r2SCAN gives Cu7 Ga1 in Fm-3m a volume of the unit cell of 377.3 Å³ and a number of formula units Z of 4. RPBE predicts that SnGeSi4 in P3m1 has a unit cell volume (Z = 1) of 143.1 Å³. r2SCAN+D3(BJ) predicts that C4H8N2S2 in C2/c has a unit cell volume of 595.4 Å³, a number of atoms in the cell of 64 and a volume per atom of 9.304 Å³. PBEsol gives Nb1 Ni1 Ta1 in P4/nmm a unit-cell volume of 90.97 Å³, a number of atoms in the cell of 6 and a volume per atom of 15.16 Å³. PBEsol predicts that CsZnI3 in C2/m has a cell volume V (Z = 4) of 848.8 Å³. PET-OMat-S (machine-learned potential) predicts that CrPdOSe in Cm (remark: doubtful: it relaxed to a cell whose proportions differ from the given one's by over 8%) has a unit cell volume (8 atoms) of 127.9 Å³. LDA gives cubic TiS2 in Fd-3m a conventional cell volume of 856.2 Å³ and a number of atoms in the cell of 48. r2SCAN+rVV10 gives α-PbO2-type titanium dioxide a unit cell volume of 121.8 Å³ and a number of atoms in the cell of 12. PBEsol gives Al1 O6 Rh1 Sr2 in Fm-3m a cell volume of 448.4 Å³ and a number of atoms in the cell of 40. r2SCAN+D3(BJ) predicts that C22H32Te4 in P-1 has a conventional cell volume (58 atoms) of 594.9 Å³. PBEsol gives Al1 Ga1 N2 in R3m a cell volume V (hexagonal axes) of 131.1 Å³ and a number of formula units Z of 3. r2SCAN predicts that FeSi (iron monosilicide) in Pm-3m has a volume of the conventional unit cell of 20.32 Å³ and a number of formula units Z of 1. r2SCAN predicts that Co2 P1 Si3 in P-4m2 has a cell volume (Z = 1) of 74.28 Å³. vdW-DF-C09 gives MgMoF6 in C2/m a volume of the conventional unit cell of 203.0 Å³ and a number of atoms in the cell of 16. CHGNet 0.3.0 (machine-learned potential) predicts that Br6 Cs2 Pb1 Sn1 in P4/mmm has a volume of the conventional unit cell of 427.4 Å³ and a number of formula units Z of 1. r2SCAN+rVV10 gives Tl2TmYS4 in P2/m a volume of the conventional unit cell (8 atoms) of 202.6 Å³.